DFT results

Ta0.69Ti0.21Zr0.1 amorphous alloy by r2SCAN (remark: a learned potential made the glass; some cells are partly ordered; not converged) => thermopower at 300 K 4.8 μV/K
Ti0.49Ta0.2B0.31 amorphous alloy by r2SCAN (remark: a learned potential made the glass; not converged) => thermopower at 300 K 0.3 μV/K
amorphous Ni51Ta49 by r2SCAN (remark: a learned potential made the glass; not converged) => thermopower at 300 K 1.1 μV/K
W0.6Ir0.4 amorphous alloy by r2SCAN (remark: a learned potential made the glass; not converged) => thermopower at 300 K 3.4 μV/K
Ni0.61Mg0.16Si0.23 amorphous alloy by r2SCAN (remark: a learned potential made the glass; not converged) => thermopower at 300 K -1.2 μV/K